Calculated properties

[r²SCAN] SrCuGa2Si [Imm2]: optical absorption per unit volume of a small spherical particle in water between 400 and 700 nm = 11 μm²/μm³, optical absorption per unit volume of a small spherical particle in water between 700 and 1350 nm = 7.2 μm²/μm³
[r2SCAN+rVV10] Li₄CuZnGe₂ [P4̄m2]: lowest plasma energy ħω_p over all polarisations = 5.37 eV, intermediate-to-maximum principal plasma frequency ratio = 1, total solar absorptance of a smooth, flat surface = 44 %
[r2SCAN and r2SCAN+U] majindeite (Mg₂Mo₃O₈) (remark: signs depend on the cell's orientation): electronic part of the linear electro-optic coefficient r33 = 8.88 pm/V, electronic part of the linear electro-optic coefficient r51 = -1.50 pm/V, electronic part of the linear electro-optic coefficient r13 = -0.60 pm/V
[r²SCAN] LiCaAs [Pnma], carriers: electrons, per-atom: 0.1: r2SCAN superconducting T_c for n-type doping of 0.1 electrons/atom = 0.0 K, superconducting T_c from an anisotropic r2SCAN calculation with 0.1 extra electrons/atom = 0.1 K, r2SCAN λ_ep at 0.1 e⁻/atom doping = 0.30, logarithmic moment ω_log of the r2SCAN Eliashberg spectral function at a doping level of 0.1 e⁻/atom = 18.5 meV
[r2SCAN shifted to the HSE06 gap with spin–orbit coupling] bismuth(III) carbonate (Bi₂(CO₃)₃) [I2₁3]: optical absorption edge at 10 μm⁻¹ (direct transitions only) = 4.40 eV, direct optical absorption coefficient α at λ = 589 nm = 0.00 per μm, theoretical maximum power conversion efficiency of a 0.5 μm thick solar cell from direct absorption = 0.0 %
[r2SCAN+DMFT at 600 K with a fixed double counting] La3MnFe2C6 [Amm2], double counting: fixed, bands: r2scan, kelvin: 600: magnetic-ion PDOS normalized to the total DOS at the poorer DMFT gap edge (0 when the gap is absent or determined by a wide band) = 0.00 %
[r²SCAN] MgHfNi₂Bi₂ [I4̄2d]: mean Bader effective charge Q_B of Mg = 1.60 e, mean Bader effective charge Q_B of Hf = 1.56 e, mean Bader effective charge Q_B of Ni = -0.93 e, mean Bader effective charge Q_B of Bi = -0.64 e
[r2SCAN shifted to the HSE06 gap] Na₂SnGeO₄ [Pmn2₁]: optical absorption edge at 1 μm⁻¹ (direct transitions only) = 3.90 eV, calculated absorption onset energy minus bandgap = 0.07 eV, optical absorption edge at 10 μm⁻¹ (direct transitions only) = 4.09 eV, direct optical absorption coefficient α at λ = 589 nm = 0.00 per μm, theoretical maximum power conversion efficiency of a 0.5 μm thick solar cell from direct absorption = 0.1 %
[r2SCAN+rVV10] C₁₂H₈ClNO₅S [P1̄]: ⟨V_Bader⟩(C) = 10.5 Å3, ⟨V_Bader⟩(H) = 6.1 Å3, ⟨V_Bader⟩(O) = 16.5 Å3, ⟨V_Bader⟩(N) = 6.7 Å3, ⟨V_Bader⟩(S) = 5.5 Å3, ⟨V_Bader⟩(Cl) = 29.2 Å3
[r2SCAN with spin–orbit coupling] BeCdGe₂As₄ [I4̄] (remark: The undoped crystal's own electrons and holes change the coefficient by 10 μV/K or more up to 10¹⁸ per cm³ at 600 K and up to 10¹⁹ at 900 K, and the second set's often at heavier doping and lower temperature too. Those values hang on the gap, and on giving electrons and holes the same relaxation time. r2SCAN usually makes a gap too narrow. HSE06 gives these bands a gap of 0.91 eV): undoped Seebeck coefficient at 300 K = -205 μV K⁻¹, undoped Seebeck coefficient at 600 K = -150 μV K⁻¹, undoped Seebeck coefficient at 900 K = -98 μV K⁻¹
[r²SCAN] BiMgO(AsO₄) [P1̄], T/K = 600: cutoff frequency for 50% of the phonon heat transport in 100 nm grains = 50 cm-1, cutoff frequency for 90% of the phonon heat transport in 100 nm grains = 290 cm-1
[r2SCAN+rVV10] CsBiZn₂Cl₈ [R3̄]: occupied Zn 3d band center relative to the valence band maximum = -5.28 eV, n(Cl 3p) per atom summed over filled states = 5.6, occupied Cl 3p band center relative to the valence band maximum = -1.78 eV
[r2SCAN shifted to the HSE06 gap] Mg₂Pd₃O₈ [C2/m]: static index of refraction (electronic only) = 2.53, ε_∞ = 6.38, refractive index at 589 nm = 2.72, long-wavelength Δn = 0.221, optical anisotropy Δn (589 nm) = 0.264, Abbe number V_d = 8.8
[r2SCAN with HSE06 band edges] strontium yttrium oxide (SrY₂O₄) [Cmcm], Y vacancy: transition level ε(+2/+3) measured from the VBM = 0.37 eV, transition level ε(+2/+3) measured down from the CBM = 4.33 eV, transition level ε(0/+2) measured from the VBM = 0.93 eV, transition level ε(0/+2) measured down from the CBM = 3.77 eV, transition level ε(−3/−2) measured from the VBM = 2.01 eV, transition level ε(−3/−2) measured down from the CBM = 2.69 eV
[PBEsol] Hf2CuH2 [I4/mmm]: cell volume per atom = 12 A^3/atom
[r2SCAN+U] KCoO2 [P4/nmm], at 300 K: cubic anharmonicity of the forces at classical thermal amplitudes as a percentage of the harmonic term = 19, four-phonon percentage of the total scattering rate of heat-carrying phonons = 12, wave-like tunneling share of κ_L in percent = 2
[r²SCAN] CuBeGaSe₃ [Cm]: ΔE_f = -0.7 eV atom⁻¹
[r²SCAN] MgRh₄Ge₆ [I4̄2m]: minimum rhodium–germanium bond distance d_min = 2.39 angstrom, minimum magnesium–rhodium bond distance d_min = 2.92 angstrom
[HSE06] Ag₂CdSiSe₃S [Cm], Si vacancy: transition level ε(+1/+2) measured from the VBM = 0.54 eV, transition level ε(+1/+2) measured down from the CBM = 0.98 eV, transition level ε(−2/−1) measured from the VBM = 0.88 eV, transition level ε(−2/−1) measured down from the CBM = 0.63 eV
[AM05] Cu₃NiTe₄ [P4̄3m], Br incorporated on the Te sublattice, substituted fraction x = 1/16: N(E) within ~0.4 eV of E_F = 0.627 states/eV per atom
[HSE06] Cd₂Sn₂As₃P [C2]: calculated lowest direct bandgap = 0.50 eV
[r²SCAN] YSc3Rh2 [Pmc21]: n(Y 4d) per atom summed over filled states = 2.1, E_F-referenced center of mass of the occupied Y 4d partial DOS = -2.02 eV, n(Sc 3d) per atom summed over filled states = 1.8, E_F-referenced center of mass of the occupied Sc 3d partial DOS = -1.90 eV, n(Rh 4d) per atom summed over filled states = 8.5, E_F-referenced center of mass of the occupied Rh 4d partial DOS = -2.77 eV
[r²SCAN] BaIr2O5 [P-1]: magnetic moment per atom = 0.0 μB/atom
[r²SCAN] manganese(II) nitride (Mn₃N₂) [R3̄c]: n(Mn 3d) per atom summed over filled states = 5.4, E_F-referenced center of mass of the occupied Mn 3d partial DOS = -3.41 eV, n(N 2p) per atom summed over filled states = 4.4, E_F-referenced center of mass of the occupied N 2p partial DOS = -5.43 eV
[r²SCAN] Sr₃Ga₃SbSi₂O₁₄ [P321] (remark: without LO-TO splitting): top zone-centre optical mode = 999 cm-1
[r2SCAN+rVV10 with HSE06 band edges] WMoS₄ [Amm2], W vacancy, in the growth environment that most promotes this defect (remark: further charges may be stable): formation energy ΔE_f with the Fermi level at the center of the bandgap = 3.90 eV
[r²SCAN] BaIrP [Cmce]: reflectance at a wavelength of 450 nm = 39 %, reflectance at a wavelength of 550 nm = 41 %, reflectance at a wavelength of 633 nm = 40 %, reflectance at a wavelength of 650 nm = 40 %
[r²SCAN] TiNiRuRh [Pmmm]: G-modulus = 111 GPa, Young's modulus (Y) = 288 GPa, Poisson ratio (ν) = 0.30, calculated density = 9.82 g cm⁻³, hydrostatic bulk modulus = 244 GPa, Ranganathan–Ostoja-Starzewski anisotropy index = 1.6
[r2SCAN shifted to the HSE06 gap with spin–orbit coupling] Rb₃Pb₂Br₅Cl₂ [I4/mmm]: calculated absorption onset energy minus bandgap = 0.00 eV, optical absorption edge at 10 μm⁻¹ (direct transitions only) = 2.98 eV, direct optical absorption coefficient α at λ = 589 nm = 2.9 per μm, theoretical maximum power conversion efficiency of a 0.5 μm thick solar cell from direct absorption = 28.5 %
[PBEsol] AuBi, (110) film, about 10 Å thick: N(E) within ~0.2 eV of E_F = 0.622 states/eV per atom
[r²SCAN] TiVMoPt [F4̄3m]: ΔE_f = -0.5 eV atom⁻¹
[MS0] MgHg₃Se₃Te [P3m1], biaxial ε_∥ = +3%, (112̄0) plane: cell volume per atom = 31 A^3/atom